DFT results

compound; system; method; bilayer binding energy [J m⁻²]
BiSbSTe2; sheet, two layers, parallel, Te over Sb; PET-OMAD-S+D3(BJ) (machine-learned potential); 0.629